## trigonal CsLaIrO6 in P312, trigonal
DFT (PBE) results
cell volume: 193.3 Å³
number of atoms in the cell: 9

## cubic Ta3N4 in I-43d, cubic
DFT (r2SCAN) results
cell volume: 275.2 Å³
number of atoms in the cell: 28
volume per atom: 9.830 Å³

## Zr5SiN8 in F-43m
DFT (PBE) results
cell volume: 715.0 Å³
number of formula units Z: 4

## CuCdHgAlS4 in I-4
DFT-LDA results
cell volume: 329.9 Å³
number of atoms in the cell: 16

## orthorhombic La4SbTeS2 in Imma, orthorhombic
r2SCAN+rVV10 results
cell volume: 945.6 Å³
number of formula units Z: 4

## orthorhombic Sb(BF4)F4 in Cmcm, orthorhombic
r2SCAN+rVV10 results
cell volume: 513.2 Å³
number of formula units Z: 4

## tetragonal Mn2TiSi in I4/mmm, tetragonal
DFT (r2SCAN) results
cell volume: 383.7 Å³
number of formula units Z: 8

## tetragonal B2NP in P-4m2, tetragonal
DFT (PBEsol) results
cell volume: 34.43 Å³
number of atoms in the cell: 4
volume per atom: 8.608 Å³

## Mg4Sn3 in Immm
DFT (r2SCAN) results
cell volume: 326.0 Å³
number of formula units Z: 2

## orthorhombic ZnAsS in Pmn2_1, orthorhombic
BEEF-vdW results
remark: doubtful: it relaxed to a cell whose proportions differ from the given one's by over 8%
cell volume: 124.5 Å³
number of atoms in the cell: 6
volume per atom: 20.75 Å³

## monoclinic Na5Ti2S6 in C2/c, monoclinic
DFT (r2SCAN) results
cell volume (Z = 4): 1260 Å³

## tetragonal K2CuTaSe4 in P-42m, tetragonal
hybrid DFT (HSE06) results
cell volume (8 atoms): 375.8 Å³